- cubic CuLaAg2 (space group F-43m, #216): DFT (PBEsol) (remark: doubtful: the cell is unstable against strain in DFT) elastic constant C11 84.24 GPa, elastic constant C12 75.46 GPa, elastic constant C44 -31.94 GPa
- SmLa2O4Cl (space group P4/mmm): SevenNet-l3i5 (machine-learned potential) elastic constant C11 142.5 GPa, elastic constant C12 52.59 GPa, elastic constant C13 14.30 GPa, elastic constant C33 60.92 GPa, elastic constant C44 -12.87 GPa